r2SCAN+rVV10 gives 151Eu Mössbauer spectroscopy of EuFrPS4 [#11] a chemical isomer shift of europium with respect to EuF3 of -12.8 mm/s, a Eu quadrupole coupling constant of -11.20 mm/s, a zz component of the Eu electric-field-gradient tensor in its principal axis system of -8.91 ×10²¹ V/m² and a Eu quadrupolar asymmetry parameter ηQ of 0.54.

r2SCAN predicts that 151Eu Mössbauer spectroscopy of EuCeB8 [#65] has a chemical isomer shift of europium with respect to EuF3 of -6.4 mm/s, a Eu quadrupole coupling constant of 8.41 mm/s, a zz component of the Eu electric-field-gradient tensor in its principal axis system of 6.69 ×10²¹ V/m² and a Eu quadrupolar asymmetry parameter ηQ of 0.60.